Calculated properties

r²SCAN gives trigonal Ni$_{3}$Si$_{5}$P (P3m1, No. 156) a cell volume V (9 atoms) of 119.1 Å³. r²SCAN predicts that tetragonal Pb$_{2}$SnTiO$_{6}$ (P4/mmm, No. 123) has a cell volume of 129.3 Å³ and a number of atoms in the cell of 10. GFN1-xTB (tight binding) predicts that Si2GeSn (P3m1) has a conventional cell volume (8 atoms) of 198.1 Å³. r²SCAN gives cubic Sb$_{2}$Ti$_{2}$O$_{7}$ (Fd$\bar{3}$m, No. 227) a cell volume V of 1056 Å³ and a number of formula units Z of 8.